First-principles data

Compound; Symmetry; Method; Colour parameter L*; Colour parameter a*; Yellowness (b*); C* value in CIELAB color space
C1 V2; Pnma; r²SCAN; 80; 0.00; 1; 1
Al1 Ge1 Y1; P-6m2; r²SCAN; 81; 1; 10; 10
As1 Bi4 La8 Te3; R-3m; r²SCAN+rVV10; 65; -1; -2; 3
Ni8 P2 S1; C2/m; r²SCAN; 79; 0.00; 7; 7
BaOs4Sb12; Im-3; r²SCAN; 76; 0.00; -1; 1
Mg4Pd2InGa; P-6m2; r²SCAN; 81; 1; 5; 5
Au1 Mg3 Zn8; R3m; r²SCAN; 90; 0.00; -1; 1
Cu2AuGa; Pmmn; r²SCAN; 82; 8; 8; 11
Ba1 Pt2 Zn1; R-3m; r²SCAN; 73; -2; 4; 5
Ca6 Cu1 In5; Cmmm; r²SCAN; 80; 2; 2; 3
Nb1 V1 W2; F-43m; r²SCAN; 79; 0.00; 0.00; 0.00
Sr2Al3Ge; Pmm2; r²SCAN; 73; 0.00; 4; 4
Y2Pd2Pt4P; I4/mmm; r²SCAN; 76; -1; 0.00; 1
Sr2AgAu6Si; C2/m; r²SCAN; 81; 2; 2; 3
Ca5 La1 Pt6; Cmmm; r²SCAN; 84; -2; 13; 13
Ir2 Sc7 Se2; Imm2; r²SCAN; 69; 4; 6; 7
Ga1 Pt7; Fm-3m; r²SCAN; 86; 0.00; 4; 4
Hf1 Pt12 Sn3; P4/mmm; r²SCAN; 83; -3; 3; 4
Au9 Cu2 Pd1; P4/mmm; r²SCAN; 80; 4; 8; 9
NiAs-type PtSb; P63/mmc; r²SCAN; 86; -1; 6; 6
In2 Pd4 Sc3; P-3m1; r²SCAN; 70; 8; 4; 9
C1 La6 N2 O3; C2/m; r²SCAN; 42; 5; -7; 9
Ag2 Ba2 La1 O8 Ta1; P4/mmm; r²SCAN; 36; 8; -4; 9
DyCu4Au; F-43m; r²SCAN; 76; -9; -6; 11